1. Rb3TlMn2Br9 (#164): r2SCAN+U+rVV10 net magnetic moment 0.00 μB per atom
2. V16N17 (P1): r²SCAN (remark: the magnetic order is undecided) net magnetic moment 0.02 μB per atom
3. MgPt2Zn (I4/mmm): r²SCAN net magnetic moment 0.00 μB per atom
4. CuMg5O6 (Pmma): r2SCAN+U (remark: the magnetic order is undecided) net magnetic moment 0.08 μB per atom
5. Ba(O2)F (#8): r²SCAN net magnetic moment 0.25 μB per atom
6. C12H12Cl2CuN8O8 (#12): r2SCAN+rVV10 net magnetic moment 0.02 μB per atom
7. K2NaPuF8 (#139): r²SCAN net magnetic moment 0.25 μB per atom
8. Co2BeGe (#225): r²SCAN net magnetic moment 0.00 μB per atom
9. Ba2CeReO6 (#12): r2SCAN+U net magnetic moment 0.00 μB per atom
10. Na2UNpO6 (#14): r2SCAN+U net magnetic moment 0.00 μB per atom
11. ordered Mg0.5Cd0.5Se0.5S0.5 (#156): HSEsol net magnetic moment 0.00 μB per atom
12. K8AlSb4 (Fd-3m): r2SCAN+rVV10 net magnetic moment 0.07 μB per atom
13. FeAl (#123): r²SCAN net magnetic moment 0.00 μB per atom
14. Sc4TiAu5 (#123): r²SCAN net magnetic moment 0.15 μB per atom
15. Ba4CaZnSe2O12 (#166): r²SCAN net magnetic moment 0.00 μB per atom
16. CuTcI6 (#12): r2SCAN+rVV10 net magnetic moment 0.00 μB per atom
17. Ge3MoN3 (P-1): r²SCAN net magnetic moment 0.00 μB per atom
18. GaAlTe3 (Cm): HSE net magnetic moment 0.00 μB per atom
19. TiCu2Al (#123): r²SCAN net magnetic moment 0.23 μB per atom
20. Ca2CoO4 (#14): r2SCAN+U net magnetic moment 0.00 μB per atom
21. Ba3Cu3Si2 (#63): rev-vdW-DF2 net magnetic moment 0.00 μB per atom
22. beta-TiBr3: MS-PBEl (remark: doubtful: the k-mesh, or the interpolation on it, may be too coarse) net magnetic moment 0.04 μB per atom
23. FeNi9Zn2 (#123): r²SCAN net magnetic moment 0.66 μB per atom
24. Ca3LaMg2 (#26): r²SCAN net magnetic moment 0.07 μB per atom